UMnSbN in P4/nmm
functional: r²SCAN
D_calc: 9.10 g/cc
energy relative to competing phases: 11 meV per atom
E_coh: 4.99 eV per atom
Fermi-level density of states: 0.35 per eV per atom

HfMoVC2 in R3m
functional: SevenNet-0 (machine-learned potential)
softest optical mode frequency at q = 0 (negative if unstable): 94.01 1/cm